Task: estimate the r2SCAN+rVV10 result for KZnScTe3 (Cmcm).
Answer: unit cell volume (24 atoms) 728.9 Å³

Q: What does MACE-MPA-0 (machine-learned potential) give for Hf3Ta4TiSi4 (Amm2)?
A: The unit cell volume is 407.5 Å³, the number of formula units Z is 2 and the volume per atom is 16.98 Å³.

Q: What does MACE-MPA-0 (machine-learned potential) give for Ge2BiSb3Se8 (#21)?
A: The unit cell volume is 757.6 Å³ and the number of atoms in the cell is 28.

Task: estimate the DFT (r2SCAN) result for La2NiCdO6 (#148).
Answer: unit cell volume (hexagonal axes) 380.2 Å³ and number of formula units Z 3